Simulation summary

HSE06 run on Al₂O₃ glass, Feᵢ (remark: this method missed its lab check; a learned potential made the glass; often inside a band) finished: spread (1σ) across sites of the vertical defect level above Ev for charge +2 to +3 = 0.43 eV